| compound | space group | method | remark | result |
|---|---|---|---|---|
| Ru2As3P | Pm | r2SCAN meta-GGA | - | energy above hull 12 meV/atom; cohesive energy 4.60 eV/atom; density 7.78 g/cm³ |
| Rb2PmPuO6 | Fm-3m, no. 225 | r2SCAN meta-GGA | 4f levels left out | energy above hull 0.0 meV/atom; density 6.60 g/cm³; net moment without 4f moments 0.00 μB per formula unit |
| Li3Tm2ScSe6 | C2/m | r2SCAN meta-GGA | 4f levels left out | energy above hull 3 meV/atom; density 5.56 g/cm³ |
| C15H20N2O | Cc | r²SCAN+rVV10 | - | energy above hull 135 meV/atom; cohesive energy 4.73 eV/atom; density 1.27 g/cm³ |
| Dy2SiAt2 | R-3m, no. 166 | r²SCAN+rVV10 | 4f levels left out | energy above hull 0.0 meV/atom; density 7.70 g/cm³; formation energy with spin-orbit coupling -1.100 eV/atom |
| C4H12N12Na2O6 | C2/m, no. 12 | r²SCAN+rVV10 | - | energy above hull 233 meV/atom; cohesive energy 4.25 eV/atom; density 1.83 g/cm³ |
| C20H18O2 | P-1 | r²SCAN+rVV10 | - | energy above hull 181 meV/atom; cohesive energy 5.14 eV/atom; density 1.39 g/cm³ |
| FrCmTe2 | P6_3/mmc, no. 194 | r²SCAN+rVV10 | - | energy above hull 0.0 meV/atom; density 7.34 g/cm³; net moment 0.00 μB per formula unit; formation energy with spin-orbit coupling -1.525 eV/atom |